First-principles data

[r2SCANh] HgZn3Si4As8 (P-4): cell volume = 351.8 Å³, number of formula units Z = 1
[DFT (PBE)] tetragonal C3N4 (I-42m): conventional cell volume (14 atoms) = 83.86 Å³
[r2SCAN+rVV10] SnGe2S5 (R3m): unit cell volume (hexagonal axes, 96 atoms) = 2320 Å³
[SevenNet-l3i5 (machine-learned potential)] cubic ScAlRh2 (Fm-3m): unit cell volume = 242.5 Å³, number of formula units Z = 4
[AM05] Li3Sb (P4/mmm): volume of the unit cell = 72.15 Å³, number of formula units Z = 1
[AM05] rhombohedral CuBiSe2 (R3m): cell volume V (hexagonal axes, Z = 3) = 325.7 Å³
[DFT-LDA] cubic LiLuNiSi (F-43m): conventional cell volume (16 atoms) = 215.7 Å³, volume per atom = 13.48 Å³
[rev-vdW-DF2] hexagonal WMoSe2Te2 (P-6m2): unit cell volume (6 atoms) = 137.1 Å³
[MACE-MPA-0 (machine-learned potential)] Ga4Sb3P (P-43m): unit cell volume = 218.2 Å³, number of formula units Z = 1, volume per atom = 27.27 Å³
[r2SCAN meta-GGA] tetragonal BaOsGe3 (I4mm): cell volume (10 atoms) = 217.0 Å³, volume per atom = 21.70 Å³
[r2SCAN+rVV10] AlTeSe4 (P2/m): unit-cell volume (Z = 1) = 148.8 Å³
[r2SCAN meta-GGA] orthorhombic Fe2Ru3Ir7 (Fmmm): unit cell volume (Z = 4) = 660.0 Å³
[DFT (PBEsol)] rhombohedral Ca2Ir3Sn (R-3m): cell volume (hexagonal axes) = 337.7 Å³, number of atoms in the cell = 18
[r2SCAN meta-GGA] hexagonal Li2Ca2BN3 (P63/mmc): unit cell volume (16 atoms) = 228.5 Å³, volume per atom = 14.28 Å³
[HSE06 hybrid DFT] orthorhombic PdAu5Cu4 (Cmmm): volume of the unit cell = 301.5 Å³, number of formula units Z = 2
[r2SCAN+D3(BJ)-ATM] rhombohedral LuSF (R-3m): unit cell volume (hexagonal axes) = 326.4 Å³, number of formula units Z = 6